Computed values

TmNiO3 (P21/c) by r²SCAN+U -> cell volume V 205.2 Å³, number of atoms in the cell 20
tetragonal Ba4BiTe2 (I4_1/amd) by r²SCAN+rVV10 -> volume of the conventional unit cell 1291 Å³, number of atoms in the cell 28, volume per atom 46.12 Å³
monoclinic KBa2Ge3SbSe (C2/m) by r²SCAN+rVV10 -> unit-cell volume (Z = 4) 1020 Å³
orthorhombic PdGe2 (Cmce) by DFT (r2SCAN) -> unit cell volume 417.1 Å³, number of formula units Z 8
cubic Na3LiO2 (Pn-3m) by DFT (LDA) -> unit cell volume 146.1 Å³, number of formula units Z 2, volume per atom 12.17 Å³
hexagonal tungsten carbide (P6_3/mmc) by MACE-MPA-0 (machine-learned potential) -> unit cell volume 41.72 Å³, number of atoms in the cell 4, volume per atom 10.43 Å³
Cs2AgP3O9 (R3) by r²SCAN+rVV10 -> unit-cell volume (hexagonal axes) 948.6 Å³, number of atoms in the cell 45, volume per atom 21.08 Å³
LuTiTaO6 (Pna21) by hybrid DFT (HSE06) -> unit cell volume (Z = 4) 411.1 Å³, volume per atom 11.42 Å³
hexagonal Ca3Mn3SiGe2 (P6_3/mmc) by DFT (PBE) -> unit cell volume (18 atoms) 389.0 Å³
rhombohedral La2PtAl3 (R-3m) by MS2 -> cell volume (hexagonal axes) 372.8 Å³, number of formula units Z 3
Cs2InBr4Cl (I4mm) by DFT (r2SCAN) -> cell volume (Z = 2) 651.2 Å³
tetragonal Ag4HfF10 (I4/m) by DFT (r2SCAN) -> unit cell volume (Z = 2) 400.8 Å³, volume per atom 13.36 Å³
tetragonal KInTe2 (I4/mcm) by PBE+D3(BJ) -> unit cell volume 535.7 Å³, number of atoms in the cell 16, volume per atom 33.48 Å³
tetragonal HfZrGe2O8 (I-4) by DFT (PBEsol) -> unit cell volume 247.2 Å³, number of formula units Z 2, volume per atom 10.30 Å³
hexagonal HfNiP (P6_3/mmc) by DFT (r2SCAN) -> unit-cell volume 85.52 Å³, number of formula units Z 2
double perovskite Ca2FeOsO6 by DFT (r2SCAN) -> unit cell volume (20 atoms) 229.1 Å³
hexagonal Hf2GaN (P6_3/mmc) by DFT (PBEsol) -> volume of the unit cell 121.0 Å³, number of atoms in the cell 8
tetragonal LaInN2 (P4/mmm) by PET-OMat-S (machine-learned potential) -> cell volume 65.40 Å³, number of atoms in the cell 4, volume per atom 16.35 Å³
monoclinic Rb2O4ICl (C2/m) by hybrid DFT (HSE06) -> volume of the unit cell 704.3 Å³, number of formula units Z 4
tetragonal Ti2NbRh3 (P4/mmm) by SevenNet-l3i5 (machine-learned potential) -> cell volume V (6 atoms) 92.28 Å³
cubic WCoSi (F-43m) by DFT (r2SCAN) -> volume of the conventional unit cell (Z = 4) 168.2 Å³
magnesite (magnesium carbonate) by PBEsol+D3(BJ) -> cell volume (hexagonal axes) 275.8 Å³, number of atoms in the cell 30
orthorhombic Ti3Ta (Pmmn) by PET-OMAD-S (machine-learned potential) (remark: doubtful: it relaxed to a cell whose proportions differ from the given one's by over 8%) -> unit cell volume 135.7 Å³, number of formula units Z 2, volume per atom 16.96 Å³
orthorhombic TiSiTe2 (Pmm2) by DFT (LDA) -> unit cell volume (Z = 1) 96.15 Å³